RbK₃Au₂As₂ (#6) was studied in r²SCAN+rVV10, where its highest lattice vibrational frequency equals 228 cm⁻¹, its maximum longitudinal phonon frequency at the Gamma point equals 228 cm⁻¹, its DOS-weighted average phonon frequency ωav equals 101 cm⁻¹, its Debye temp. (from avg. phonon frequency) equals 194 K, its widest gap in the phonon density of states equals 8 cm⁻¹ and its zero-point vibrational energy (ZPVE) equals 18.8 meV/atom. Within MACE-MPA-0 (machine-learned potential), FePd₂Cu (#123) (-0.75% uniaxial deformation along [001]) (remark: without LO-TO splitting) is found to have an ω_max(Γ) of 232 cm⁻¹.